Ag3 Na1 S4 Ti1 [No. 215] by DFT-PBEsol -> static permittivity 7.6
Ag1 B9 Ba1 O15 [No. 161] by DFT-r2SCAN -> bulk over shear modulus 3.21, longitudinal sound speed 5.29 km/s, transverse sound speed 2.48 km/s, mean sound speed 2.79 km/s, Debye temperature 361 K, minimum lattice thermal conductivity 1.1 W/(m K)